When HfScN<sub>2</sub> (#123) is calculated with PBEsol+SOC, the superconducting energy gap is 0.075 meV, the London penetration depth λ<sub>L</sub> is 34 nm, the ξ is 2000 nm, the γ (with electron-phonon mass enhancement) is 2.7 mJ/(K² mol of formula units), the Fermi-level density of states g(E<sub>F</sub>) summed over spin is 0.21 per eV per atom and the intraband plasma frequency Ω<sub>p</sub> is 6.8 eV. When Ti<sub>3</sub>AlN<sub>2</sub> (#194) is calculated with r2SCAN meta-GGA, the superconducting energy gap is 0.52 meV, the relative spread of the superconducting gap is 50 %, the London penetration depth λ<sub>L</sub> is 89 nm, the ξ is 70 nm, the γ (with electron-phonon mass enhancement) is 10 mJ/(K² mol of formula units) and the Fermi-level density of states g(E<sub>F</sub>) summed over spin is 0.48 per eV per atom. We ran r2SCAN meta-GGA on In<sub>2</sub>Mg<sub>5</sub> (#72) and found that its superconducting energy gap is 0.021 meV, its London penetration depth λ<sub>L</sub> is 44 nm, its ξ is 6100 nm, its γ (with electron-phonon mass enhancement) is 7.7 mJ/(K² mol of formula units), its Fermi-level density of states g(E<sub>F</sub>) summed over spin is 0.34 per eV per atom and its intraband plasma frequency Ω<sub>p</sub> is 5.3 eV. We ran r2SCAN meta-GGA on La3Te4 (I-43d) and found that its superconducting energy gap is 0.76 meV, its relative spread of the superconducting gap is 21 %, its London penetration depth λ<sub>L</sub> is 130 nm, its ξ is 32 nm, its γ (with electron-phonon mass enhancement) is 32 mJ/(K² mol of formula units) and its Fermi-level density of states g(E<sub>F</sub>) summed over spin is 1.03 per eV per atom. We ran r2SCAN meta-GGA on SnAuCa (#44) and found that its superconducting energy gap is 0.047 meV, its London penetration depth λ<sub>L</sub> is 68 nm, its ξ is 1700 nm, its γ (with electron-phonon mass enhancement) is 3.7 mJ/(K² mol of formula units), its Fermi-level density of states g(E<sub>F</sub>) summed over spin is 0.37 per eV per atom and its intraband plasma frequency Ω<sub>p</sub> is 3.5 eV. When GaNi<sub>2</sub>Y<sub>2</sub> (#71) is calculated with r2SCAN meta-GGA, the superconducting energy gap is 0.032 meV, the London penetration depth λ<sub>L</sub> is 59 nm, the ξ is 2100 nm, the γ (with electron-phonon mass enhancement) is 9.1 mJ/(K² mol of formula units), the Fermi-level density of states g(E<sub>F</sub>) summed over spin is 0.56 per eV per atom and the intraband plasma frequency Ω<sub>p</sub> is 3.9 eV. When Cu3Au-type InMg<sub>3</sub> is calculated with r2SCAN meta-GGA, the superconducting energy gap is 0.019 meV, the London penetration depth λ<sub>L</sub> is 30 nm, the ξ is 9300 nm, the γ (with electron-phonon mass enhancement) is 4.9 mJ/(K² mol of formula units), the Fermi-level density of states g(E<sub>F</sub>) summed over spin is 0.38 per eV per atom and the intraband plasma frequency Ω<sub>p</sub> is 7.8 eV. We ran r2SCAN meta-GGA on TaGe2 (P6222) and found that its superconducting energy gap is 0.46 meV, its relative spread of the superconducting gap is 26 %, its London penetration depth λ<sub>L</sub> is 65 nm, its ξ is 130 nm, its γ (with electron-phonon mass enhancement) is 4.7 mJ/(K² mol of formula units) and its Fermi-level density of states g(E<sub>F</sub>) summed over spin is 0.42 per eV per atom. We ran r2SCAN meta-GGA on Pd<sub>2</sub>YGe<sub>2</sub> (#139) and found that its superconducting energy gap is 0.14 meV, its relative spread of the superconducting gap is 52 %, its London penetration depth λ<sub>L</sub> is 44 nm, its ξ is 650 nm, its γ (with electron-phonon mass enhancement) is 8.0 mJ/(K² mol of formula units) and its Fermi-level density of states g(E<sub>F</sub>) summed over spin is 0.45 per eV per atom.